DFT results

Compound & Symmetry & Method & Result \\
\hline
La$_{6}$Sb$_{2}$SiTe$_{3}$ & C2/m & r2SCAN+rVV10 & mean energy of the filled antimony 5s states measured from the Fermi level -9.18 eV; per-atom electron population of the occupied Sb(5p) states 3.7; mean energy of the filled antimony 5p states measured from the Fermi level -2.31 eV; per-atom electron population of the occupied Te(5s) states 1.6; mean energy of the filled tellurium 5s states measured from the Fermi level -11.89 eV; per-atom electron population of the occupied Te(5p) states 4.5 \\
SrYbCd2Bi4 & I4mm & r2SCAN+rVV10 & mean energy of the filled bismuth 6s states measured from the Fermi level -11.02 eV; per-atom electron population of the occupied Bi(6p) states 3.8; mean energy of the filled bismuth 6p states measured from the Fermi level -2.54 eV \\